NiCr7O12 [R3c]; r2SCAN+U; formation energy relative to the convex hull 23 meV per atom; D(EF) 0.26 per eV per atom; unrenormalised electronic heat capacity coefficient 12.2 mJ/(mol K²); calculated density 5.28 g cm⁻³
PdTl [No. 194]; first-order quasi-harmonic phonons in HSE06 (with r2SCAN's k-mesh correction); mean linear thermal expansivity αV/3 at 300 K from HSE06 16.0 ppm/°C; HSE06 mean CLTE, 300 K to 1000 K 16.3 ppm/°C; mode-averaged Gruneisen parameter ⟨γ⟩ from HSE06 at T = 300 K 2.00; HSE06 thermal pressure coefficient at 300 K 3.75 MPa/K; HSE06 bulk modulus (Reuss average) at 300 K 73.5 GPa; constant-pressure heat capacity Cp at 300 K (HSE06) 50.8 J/(mol K)
Mg4Nb2O9 [P-3c1]; a learned potential, quasi-harmonic to first order, at constant pressure, without any electrons' part, on a structure that the potential relaxed and DFT didn't; constant-pressure heat capacity at 300 K from a machine-learning potential 279 J/(mol K)
CuAuO(SeO3) [No. 2]; PET-OMat, harmonic, on a structure that the potential relaxed and DFT didn't; ω_upper/ω_lower of the lowest phonon gap (MLIP, 1 if none) 1.05; zero-point energy from a machine-learned potential 56.5 meV per atom; vibrational entropy at 298 K from a machine-learning potential 180.6 J/(mol K)